{"compound": "C20H24N8O6S6", "space_group": "P-1", "method": "HSE06", "calculated bandgap energy [eV]": 0.84}
{"compound": "Rh2O3(II)-type aluminium oxide", "system": "Mn on the Al site", "method": "r2SCAN with HSE06 band edges", "remark": "further charges may be stable", "no. of unpaired e⁻ (charge +1)": 3, "no. of unpaired e⁻ (charge 0)": 4, "no. of unpaired e⁻ (charge -1)": 5}
{"compound": "ZnBeSe2", "space_group": "P3m1", "method": "r2SCAN", "average volume per atom [Å³/atom]": 20.0}
{"compound": "Ba2NiAuN", "space_group": "P4/mmm", "method": "r2SCAN", "formation energy [eV/atom]": -0.64}
{"compound": "ZrPdCu2", "space_group": "Pmmn", "method": "r2SCAN", "ħω_p (intraband, unscreened) [eV]": 3.88, "unscreened plasma energy (minimum over polarisation directions) [eV]": 3.02, "lowest-energy plasmon [eV]": 13.59, "solar absorptance αs (opaque) [%]": 46, "light transmittance τv of a 10 nm layer [%]": 25, "hyperbolic spectral bandwidth Δ(ħω) [eV]": 0.00}
{"compound": "Sm2WN4", "space_group": "Fddd", "method": "G0W0 with the Wannier-Mott model (from r2SCAN)", "remark": "with the binding by the Wannier-Mott model; 4f levels left out", "calculated optical bandgap at the G0W0/BSE level [eV]": 2.27, "energy of the lowest-lying direct excitonic state at the G₀W₀+BSE level [eV]": 2.33}
{"compound": "Na3MoO3F3", "space_group": "R3", "method": "r2SCAN", "electronic part of the relative permittivity (εel)": 2.44, "ε0 − ε∞": 3.56, "refraction index": 1.56, "birefringence": 0.091, "reflectance R (hν < Eg)": 0.048, "αe [Å³ per formula unit]": 10.2}
{"compound": "I4/mmm In(110) on Fd-3m LaRu2(100)", "method": "r2SCAN+rVV10", "ideal work of separation [J/m²]": 2.57, "minimum distance across the interface d_min [Å]": 2.69, "interfacial contact potential [eV]": 0.340}
{"compound": "Cs2HfCl4Br2", "space_group": "I4/mmm", "method": "r2SCAN+D3(BJ)-ATM", "lowest q = 0 optical phonon frequency ν_opt (minus sign if imaginary) [cm⁻¹]": 38.49, "average high-frequency dielectric constant": 2.956, "n_avg (long-wavelength limit, mean over directions)": 1.719, "Δn (ne − no)": 0.034}
{"compound": "FeZr7O16", "space_group": "P1", "method": "r2SCAN", "net magnetization [μB per atom]": 0.00}
{"compound": "Ni3Ir8", "space_group": "C2/m", "method": "r2SCAN", "volume dependence of the magnetic moment, ∂ln m/∂ln V": 5.14, "modulus of hydrostatic compression [GPa]": 324}
{"compound": "Ce2AlTaN5", "space_group": "Cmc21", "method": "r2SCAN", "energy above hull (E_hull) [meV/atom]": 67, "cohesive energy [eV/atom]": 6.36, "volumetric mass density [g/cm^3]": 8.30, "heat of formation with spin-orbit effects included [eV/atom]": -1.538}
{"compound": "SbN9", "space_group": "R-3", "method": "vdW-DF3-opt1", "remark": "doubtful: it includes the strain energy of another functional's geometry", "formation energy [eV/atom]": 0.49}
{"compound": "LiAgAlInS4", "space_group": "I-4", "system": "strained +2.25% in shear between [001] and [100]", "method": "SG4", "average electron effective mass [m0]": 0.26}
{"compound": "UNb3O10", "space_group": "Fddd", "method": "r2SCAN+U", "Pugh's ductility index (B/G)": 1.99, "longitudinal sound velocity vL [km/s]": 6.63, "sound velocity vT (shear mode) [km/s]": 3.64, "Debye-averaged speed of sound [km/s]": 4.06, "Debye temp. [K]": 506, "minimum lattice contribution to the thermal conductivity [W m⁻¹ K⁻¹]": 1.4}
{"compound": "BaPdSb3", "space_group": "Cmcm", "method": "r2SCAN+rVV10", "Sb 5p PDOS per atom integrated over occupied states": 3.6, "centroid of the occupied Sb 5p PDOS (EF = 0) [eV]": -3.11}
{"compound": "Zr2ZnIn3", "space_group": "I41md", "method": "r2SCAN", "shear modulus G [GPa]": 58, "Young's modulus [GPa]": 145}
{"compound": "La3YS6", "space_group": "C2/m", "method": "HSE06", "calculated minimum direct band gap [eV]": 2.87, "calculated band gap including spin-orbit coupling [eV]": 2.70}
{"compound": "Sc5SbSe4", "space_group": "Immm", "method": "r2SCAN", "average volume per atom [Å³/atom]": 21.4}
{"compound": "KAuO2 (011)/hexagonal MoTe2 (0001) heterojunction", "method": "r2SCAN+rVV10 with HSE06 band edges", "VBO (KAuO2 − MoTe2) [eV]": -0.980, "CBO (KAuO2 − MoTe2) [eV]": 0.711}
{"compound": "RbLiMnTe2", "space_group": "I-4m2", "method": "r2SCAN+rVV10 shifted to the HSE06 gap", "static index of refraction (electronic only)": 2.28, "electronic part of the relative permittivity (εel)": 5.18, "index of refraction at 589 nm": 2.43, "double refraction at long wavelengths": 0.067, "birefringence Δn at 589 nm": 0.104, "Abbe number": 9.8}
{"compound": "rock-salt BaTe", "space_group": "Fm-3m", "system": "Na on Ba's site", "method": "r2SCAN+rVV10 with HSE06 band edges", "remark": "further charges may be stable", "acceptor level (0/−1) above Ev [eV]": 0.29, "acceptor level (0/−1) below Ec [eV]": 2.01}
{"compound": "anosovite-type tritantalum pentanitride", "system": "W on the Ta site, Wyckoff position 8f (0, 0.13, 0.56), chemical potentials set by the host's decomposition products", "method": "r2SCAN with HSE06 band edges", "defect formation energy of the -1 charge state for EF at the valence band edge [eV]": 3.65, "defect formation energy of the -2 charge state for EF at the valence band edge [eV]": 6.01, "defect formation energy of the -3 charge state for EF at the valence band edge [eV]": 8.78}
{"compound": "C14H12O8S4", "space_group": "P-1", "method": "r2SCAN+rVV10 shifted to the HSE06 gap", "calculated absorption onset energy minus bandgap [eV]": 0.01, "direct absorption edge (α = 10 μm⁻¹) [eV]": 3.72, "direct contribution to the absorption coefficient at 589 nm [per μm]": 3.5, "ideal solar cell efficiency for a 0.5 μm thick absorber with direct absorption only [%]": 22.9}